P2_1/m TaSe3(001) with a P2_1/m Nb2Se3(10-1) overlayer
functional: r²SCAN+rVV10
work of interfacial separation: 0.63 J m-2
shortest interatomic distance across the interface: 2.85 angstrom
contact potential: -0.77 eV

Li3Y2AcS6 (space group C2/m, No. 12)
functional: r²SCAN shifted to the HSE06 gap
refractive index in the long-wavelength limit: 2.27
high-frequency dielectric constant ε∞: 5.14
index of refraction at 589 nm: 2.37
zero-frequency electronic birefringence Δn(0): 0.086
birefringence at 589 nm: 0.100
Abbe number Vd: 16

Ru2Co3Ni2 (space group Cm, No. 8), (010) face, film thickness 3.6 Å
functional: r2SCAN
remark: doubtful
E_vac − EF: 4.63 eV

Sc4FeCo3 (space group I4/mmm, No. 139), (100) face, film thickness 6.5 Å
functional: r2SCAN
electronic DOS in a window of about ±0.2 eV centered on the Fermi energy: 0.794 states/eV per atom
maximum local spin moment: 2.674 μB

Pd5Zn3 (space group Cmmm, No. 65)
functional: r2SCAN
color coordinate L*: 82
a*: 1
yellowness (b*): 5
chroma C*: 5

Hf4CoAu (space group P4/mmm)
functional: r2SCAN
DOS at the Fermi level: 0.65 per eV per atom

Y2AlSn (space group Amm2)
functional: r2SCAN
electron occupation of the 4d subshell per yttrium atom: 2.0
yttrium 4d band centre (filled states only, Fermi level at zero): -1.59 eV
electron occupation of the 3p subshell per aluminum atom: 2.4
aluminum 3p band centre (filled states only, Fermi level at zero): -1.99 eV
electron occupation of the 5s subshell per tin atom: 1.3
tin 5s band centre (filled states only, Fermi level at zero): -7.75 eV

GaAl2As3 (space group Cc, No. 9)
functional: r2SCAN
average static dielectric constant: 11.2
average polar optical phonon (POP) energy: 43 meV
mean energy of the phonon modes ⟨Eph⟩: 27 meV

Y(SH)2I (space group P2_1/m, No. 11)
functional: r²SCAN+rVV10 shifted to the HSE06 gap
direct absorption onset at α = 1 μm⁻¹: 3.84 eV
calculated offset of the absorption onset above the band gap: 0.72 eV
direct absorption onset at α = 10 μm⁻¹: 4.15 eV
direct absorption coefficient at 589 nm: 0.00 per μm
limiting efficiency of a 0.5-micrometre-thick solar cell based on the direct absorption spectrum: 0.4 %

RhP3O9 (space group Cc)
functional: HSE06
calculated Eg^dir: 4.13 eV
calculated band gap with SOC: 4.10 eV

CaIr2Al5 (space group Immm, No. 71)
functional: r2SCAN
calculated band gap with SOC: 0.00 eV

Nb5Sn2Ge (space group I4/mcm, No. 140)
functional: r2SCAN
distance between nearest germanium atoms: 2.59 angstrom
distance between nearest niobium atoms: 2.59 angstrom
shortest Nb–Ge distance: 2.75 angstrom
shortest Nb–Sn distance: 2.82 angstrom

La7Ru3 (space group Pnma), (011) surface
functional: r²SCAN+rVV10
surface formation energy: 0.94 J m-2

SrRhAl9 (space group P6_3/mmc, No. 194)
functional: r2SCAN
color coordinate L*: 84
a*: 2
yellowness (b*): -2
chroma C*: 3

La3Si3Cl2 (space group C2/m, No. 12)
functional: r²SCAN+rVV10
calculated E_gap: 0.00 eV

Ca9Hg11O20 (space group P-1, No. 2), (100) face
functional: r2SCAN
surface formation energy: 0.71 J m-2

Pmmn Ag3Sn(001) on P42/mnm MoO2(100)
functional: r²SCAN+rVV10
work of interfacial separation: 0.76 J m-2
shortest interatomic distance across the interface: 2.14 angstrom
contact potential: -1.78 eV

HfZrO4 (space group Pc), La on Hf's site next to Mg on Hf's site, an ordered alloy
functional: HSE06
remark: the host may rearrange around La_Hf–Mg_Hf(+2); the host may rearrange around La_Hf–Mg_Hf(+1)
(2+/+) double donor level above the valence band: 0.40 eV
(2+/+) double donor level below the conduction band: 5.19 eV

ordered SrTe0.25S0.75 (space group R-3m, No. 166)
functional: r²SCAN+rVV10
K0: 49 GPa

BaZnBi2 (space group I4/mmm, No. 139)
functional: HSE06 + SOC
thermopower S (undoped, T = 300 K): 38 μV/K
thermopower S (undoped, T = 600 K): 17 μV/K
thermopower S (undoped, T = 900 K): -5 μV/K

LiGaSSe (space group I2_12_12_1, No. 24), -2% (010) biaxial strain
functional: HSE06+BSE
n_BSE(589 nm): 2.573

inverse Heusler Mn2RhGa (space group F-43m, No. 216)
functional: r2SCAN
DOS at the Fermi level: 0.55 per eV per atom

Sc2ZnSi2 (space group P4/mbm, No. 127)
functional: SG4
V/N: 16.8 Å^3/atom

gadolinium(III) fluoride (GdF3) (space group Pnma, No. 62), (100) face, film thickness 9.8 Å
functional: N12
net magnetic moment μ: 1.75 μ_B/atom

HfPt2S3Se3 (space group Cm, No. 8), isolated sheet, 2L
functional: MACE-MPA-0+D3(BJ) (machine-learned potential)
cleaving energy: 0.59 J m-2

Gd2MoO3(SeO3)3 (space group P-1, No. 2), T/K = 600
functional: r2SCAN
lattice component of thermal conductivity (κl): 1.9 W m-1 K-1
κL (isotopically pure): 1.9 W m-1 K-1
lattice thermal conductivity at a grain size of 100 nm: 1.6 W m-1 K-1
phonon thermal diffusivity Dph: 0.67 mm²/s
volumetric heat capacity at constant volume: 2.82 MJ/(m³ K)
heat-capacity-weighted phonon–phonon linewidth in per cent of frequency: 3.6

InBi3Sb4O12 (space group P1, No. 1)
functional: PBEsol
θD^el: 226.9 K

Zn3TeS2 (space group Cc), Al on Zn's site, site 4a at 0 0.08 0, in the growth that favours it most
functional: r²SCAN with HSE06 band edges
remark: further charges may be stable
E_form at the VBM (q = +1): -1.18 eV
E_form at the VBM (q = -1): 3.92 eV

TaW3 (space group Immm, No. 71), (114) face
functional: r2SCAN
surface formation energy: 3.69 J m-2

ordered Cs0.5K0.5TlTe (space group P-3m1, No. 164)
functional: r²SCAN+rVV10
energy above hull (E_hull): 22 meV atom⁻¹
cohesive energy: 2.70 eV per atom
density: 6.07 g/cm3
E_form (SOC): -0.769 eV per atom

Hg3(BF4)AsS (space group P3m1, No. 156)
functional: r²SCAN+rVV10
E_form: -1.65 eV per atom

Ta3N5 (space group Cmcm), -1.5% uniaxial strain along [100]
functional: r2SCAN
remark: doubtful
mh* (harmonic average over directions): 0.540 m₀